rubidium cadmium neptunium oxide Rb$_{2}$CdNp$_{3}$O$_{12}$ (space group #15)
functional: DFT-r2SCAN
calculated minimum direct energy gap: 0.63 eV
calculated electronic band gap E$_{g}$ with SOC included: 0.39 eV

Cs$_{2}$NaLuAt$_{6}$ (space group #225)
functional: r²SCAN+rVV10
calculated minimum direct energy gap: 3.19 eV
calculated electronic band gap E$_{g}$ with SOC included: 2.59 eV
calculated direct band gap with SOC: 2.59 eV

cesium silver uranium sulfide Cs$_{2}$AgU$_{3}$S$_{8}$ (space group #8)
functional: DFT-HSE06
calculated minimum direct energy gap: 0.24 eV

K$_{3}$CdB$_{5}$O$_{10}$ (space group #14), at the r²SCAN equilibrium geometry
functional: G0W0@PBE
calculated minimum direct energy gap: 6.87 eV